Task: estimate the r2SCAN+rVV10 result for a (110)-oriented chalcopyrite CuGaS<sub>2</sub> surface.
Answer: VBM depth below vacuum (semi-local functional) 5.36 eV and CBM depth below vacuum (semi-local functional) 4.08 eV

Task: estimate the r2SCAN+rVV10 result for the (010) surface of TlBiO2(NO3)2 (P2221).
Answer: VBM depth below vacuum (semi-local functional) 8.55 eV and CBM depth below vacuum (semi-local functional) 6.75 eV

Task: estimate the r2SCAN+rVV10 result for a (001)-oriented Tl<sub>2</sub>WSe<sub>4</sub> surface (C222).
Answer: VBM depth below vacuum (semi-local functional) 5.26 eV and CBM depth below vacuum (semi-local functional) 4.29 eV

Q: What does r2SCAN+rVV10 give for a (001)-oriented LaBi<sub>2</sub>O<sub>4</sub>I surface (P4/mmm)?
A: The VBM depth below vacuum (semi-local functional) is 6.87 eV and the CBM depth below vacuum (semi-local functional) is 5.23 eV.